Calculated properties

Within PBE, Cs2GeBr6 (Fm-3m, no. 225) is found to have a volume per atom of 38 Å^3/atom.